First-principles data

ordered AgGaS$_{0.5}$Se$_{1.5}$ (space group #5), +1.6% biaxial strain in the (001) plane / hybrid DFT (HSE06) / longest center-to-vertex distance in the Ga coordination polyhedron: 2.434 Å / strain along the (001) plane normal: -1.749 %